First-principles data

K3MnRe2O9 [P-3m1]; r2SCAN+U; resistivity times mean free path along worst axis 66.5 ×10⁻¹⁶ Ω m²; spin polarisation of current -100 %
Y4BBr6 [C2/c]; r2SCAN+rVV10; resistivity times mean free path along worst axis 299 ×10⁻¹⁶ Ω m²; spin polarisation of current -11 %